Compound  Space group  Theory  Relative mass loss Δm/m_0 for the first I removal step [%]
PtIn2I8 (platinum indium iodide)  C2/m  r2SCAN+rVV10  26.4